Simulation summary

| Formula | System | Method | Pairing energy (isolated defects minus complex) for Ca_Ga⁰ + Li_i⁺ → (Ca_Ga–Li_i)⁺ [eV] | Pairing energy (isolated defects minus complex) for Ca_Ga⁻ + Li_i⁺ → (Ca_Ga–Li_i)⁰ [eV] |
|---|---|---|---|---|
| monoclinic Ga2O3 | calcium–lithium defect pair (Ca_Ga–Li_i) | PBE0 | 0.31 | 0.58 |